Calculations on layered LiCoO2 [R-3m] with DFT-r2SCAN yield a unit cell volume (hexagonal axes) of 95.28 Å³ and a number of atoms in the cell of 12.

With DFT-r2SCAN, we obtain for Ca3HgF8 [Pm-3m] a unit cell volume of 165.0 Å³ and a number of formula units Z of 1.

Calculations on Ca2ZnO3 [Cmc21] with DFT-HSE06 yield a unit cell volume (Z = 4) of 354.2 Å³ and a volume per atom of 14.76 Å³.

Calculations on tetragonal Rb2CdI2Cl2 [I4/mmm] with MS2 yield a unit cell volume of 514.9 Å³ and a number of atoms in the cell of 14.

Calculations on SrCo2GeP [I4mm] with DFT-r2SCAN yield a unit cell volume (Z = 2) of 171.3 Å³.

Calculations on monoclinic Zr2Ta3Si4 [P2_1/c] with r²SCAN+rVV10 yield a unit-cell volume (18 atoms) of 295.2 Å³.

Calculations on triclinic Li2MnSiO4 [P1] with r²SCAN+U yield a volume of the conventional unit cell (16 atoms) of 169.4 Å³.

Calculations on Pt3Zn [Cmmm] with DFT-HSE06 yield a unit cell volume of 118.0 Å³ and a number of atoms in the cell of 8.

With DFT-PBEsol, we obtain for Au3AgCu2 [P4/mmm] a cell volume (6 atoms) of 90.32 Å³ and a volume per atom of 15.05 Å³.

Calculations on orthorhombic Bi4S2SeTe3 [Imm2] with DFT-PBEsol yield a conventional cell volume of 591.4 Å³, a number of formula units Z of 2 and a volume per atom of 29.57 Å³.

Calculations on cubic VIr3 [Pm-3m] with DFT-PBEsol yield a unit cell volume (Z = 1) of 54.71 Å³.

Calculations on cubic YScPt2 [Fm-3m] with DFT-r2SCAN yield a unit cell volume (Z = 4) of 311.6 Å³ and a volume per atom of 19.47 Å³.

Calculations on monoclinic In2AlP2As [Cm] with DFT-HSE06 yield a volume of the unit cell (Z = 2) of 295.4 Å³.

With PET-OMAD-S (machine-learned potential), we obtain for Ga2AlAs3 [Cc] a unit cell volume of 547.2 Å³ and a number of formula units Z of 4.

With DFT-PBEsol, we obtain for hexagonal NdCuSi [P6_3/mmc] a volume of the conventional unit cell (Z = 2) of 117.0 Å³ and a volume per atom of 19.50 Å³.

Calculations on trigonal Cu2GaAlO4 [P-3m1] with LDA+U yield a volume of the conventional unit cell of 81.19 Å³ and a number of atoms in the cell of 8.

Calculations on cubic YP [Fm-3m] with DFT-HSE06 yield a unit cell volume of 181.9 Å³ and a number of atoms in the cell of 8.

Calculations on trigonal CoNiAs2 [P-3m1] with DFT-PBE yield a volume of the unit cell of 56.57 Å³, a number of atoms in the cell of 4 and a volume per atom of 14.14 Å³.

Calculations on monoclinic Mg2In2Se5 [C2] with DFT-r2SCAN yield a conventional cell volume (18 atoms) of 512.3 Å³ and a volume per atom of 28.46 Å³.

Calculations on cubic HfGaIr2 [Fm-3m] with OFR2 yield a cell volume (16 atoms) of 247.8 Å³.

Calculations on rhombohedral Co2AuGe4 [R-3m] with DFT-r2SCAN yield a unit cell volume (hexagonal axes) of 322.6 Å³ and a number of atoms in the cell of 21.

With DFT-r2SCAN, we obtain for corundum-type Mg4Ta2O9 [P-3c1] a unit cell volume of 321.9 Å³ and a number of atoms in the cell of 30.

With PET-MAD-S 1.6 (machine-learned potential), we obtain for HfTiSb [P4/nmm] a conventional cell volume of 120.6 Å³ and a number of atoms in the cell of 6.

Calculations on rhombohedral CdGaSbSe [R3m] with DFT-r2SCAN yield a unit cell volume (hexagonal axes, 12 atoms) of 346.2 Å³.

Calculations on tetragonal Sr2TiZrO6 [I4/m] with rigid-ion Morse (force field) yield a volume of the conventional unit cell of 262.0 Å³ and a number of formula units Z of 2.

Calculations on Al4NP2As [Pmm2] with GFN1-xTB (tight binding) yield a unit cell volume (8 atoms) of 151.1 Å³.

Calculations on cubic Ce3GaN [Pm-3m] with DFT-r2SCAN (remark: doubtful) yield a conventional cell volume (Z = 1) of 116.6 Å³.

Calculations on orthorhombic Rb2Se [Fdd2] with PET-OMat-S (machine-learned potential) yield a volume of the conventional unit cell (Z = 8) of 1035 Å³.

With PET-MAD-S 1.6 (machine-learned potential), we obtain for triclinic InAlSe2 [P-1] a unit cell volume (8 atoms) of 224.0 Å³ and a volume per atom of 28.00 Å³.

With DFT-PBEsol, we obtain for orthorhombic WRuCoSi3 [Pmm2] a volume of the conventional unit cell of 87.10 Å³ and a number of formula units Z of 1.

Calculations on hexagonal La2Co2I [P-6m2] with DFT-r2SCAN yield a unit cell volume of 126.8 Å³ and a number of formula units Z of 1.

With HISS+SOC, we obtain for monoclinic Ga5AsSb4 [Cm] a conventional cell volume of 541.3 Å³ and a number of atoms in the cell of 20.